{"compound": "K₂AuAs", "space_group": "Cmcm, no. 63", "method": "vdW-DF3-opt2", "unit cell volume [Å³]": 461.4, "number of atoms in the cell": 16}
{"compound": "half-Heusler LiCdP", "method": "revPBE+D3", "unit cell volume [Å³]": 212.6, "number of formula units Z": 4, "volume per atom [Å³]": 17.72}
{"compound": "GdLuCu2Ge2", "space_group": "P3m1", "method": "r2SCAN meta-GGA", "unit cell volume [Å³]": 111.2, "number of formula units Z": 1}
{"compound": "HfRuIrIn", "space_group": "F4̄3m, no. 216", "method": "r2SCAN meta-GGA", "unit cell volume [Å³]": 266.0, "number of formula units Z": 4}
{"compound": "LiCdAs", "space_group": "P6₃mc, no. 186", "method": "r2SCAN meta-GGA", "unit cell volume [Å³]": 123.7, "number of formula units Z": 2}
{"compound": "WMoC₂", "space_group": "P6̄, no. 174", "method": "r2SCAN meta-GGA", "unit cell volume [Å³]": 132.8, "number of formula units Z": 3}
{"compound": "CaLuHfN₃", "space_group": "P3₁12, no. 151", "method": "r2SCAN meta-GGA", "unit cell volume [Å³]": 235.1, "number of formula units Z": 3}
{"compound": "Ag2Cl3", "space_group": "R-3c", "method": "r²SCAN+rVV10", "unit cell volume (hexagonal axes, Z = 6) [Å³]": 672.6, "volume per atom [Å³]": 22.42}
{"compound": "CaAl₂Si₂", "space_group": "P3̄m1, no. 164", "method": "DFT (PBEsol)", "unit cell volume [Å³]": 103.0, "number of atoms in the cell": 5, "volume per atom [Å³]": 20.61}
{"compound": "MgMn₄Co₂Ni₃", "space_group": "Pm, no. 6", "method": "r2SCAN meta-GGA", "unit cell volume [Å³]": 122.3, "number of formula units Z": 1}
{"compound": "SnS₂", "space_group": "Fd3̄m, no. 227", "method": "HSE06+D3", "unit cell volume [Å³]": 1069, "number of atoms in the cell": 48}
{"compound": "CdMg₃S₄", "space_group": "Cm, no. 8", "method": "r2SCAN meta-GGA", "unit cell volume [Å³]": 372.4, "number of formula units Z": 2}
{"compound": "Cu4MgO5", "space_group": "I4/m", "method": "r2SCAN meta-GGA", "unit cell volume [Å³]": 192.8, "number of atoms in the cell": 20}
{"compound": "Ba₂Ni₃S₅", "space_group": "Cmmm, no. 65", "method": "HSE06 hybrid DFT", "unit cell volume (Z = 2) [Å³]": 476.0}
{"compound": "MnSi₂", "space_group": "I4/mmm, no. 139", "method": "DFT (PBEsol)", "unit cell volume (6 atoms) [Å³]": 69.00, "volume per atom [Å³]": 11.50}
{"compound": "Cs4Ag3F10", "space_group": "I4/mmm", "method": "r2SCAN meta-GGA", "unit cell volume (34 atoms) [Å³]": 635.8}
{"compound": "MgZn₃S₂Se₂", "space_group": "Pm, no. 6", "method": "PET-OMat-S (machine-learned potential)", "unit cell volume [Å³]": 362.3, "number of atoms in the cell": 16}
{"compound": "rock-salt CrN", "method": "BEEF-vdW", "unit cell volume [Å³]": 71.44, "number of atoms in the cell": 8}
{"compound": "Bi4Se4I3Cl", "space_group": "Cm", "method": "DFT-LDA", "unit cell volume [Å³]": 762.6, "number of atoms in the cell": 24, "volume per atom [Å³]": 31.77}
{"compound": "InOCl", "space_group": "Pmmn, no. 59", "method": "SevenNet-0+D3(BJ) (machine-learned potential)", "unit cell volume (6 atoms) [Å³]": 119.6}
{"compound": "GdMn2Si2", "space_group": "I4/mmm", "method": "DFT (PBEsol)", "unit cell volume [Å³]": 152.6, "number of atoms in the cell": 10}
{"compound": "KRbSr2Cl6", "space_group": "Cmmm", "method": "r2SCAN meta-GGA", "unit cell volume [Å³]": 671.3, "number of atoms in the cell": 20}
{"compound": "LiLuMgAu", "space_group": "F4̄3m, no. 216", "method": "r2SCAN meta-GGA", "unit cell volume (16 atoms) [Å³]": 310.9, "volume per atom [Å³]": 19.43}
{"compound": "PbSi₇", "space_group": "Cm, no. 8", "method": "PET-OMAD-S (machine-learned potential)", "unit cell volume (Z = 2) [Å³]": 351.9, "volume per atom [Å³]": 21.99}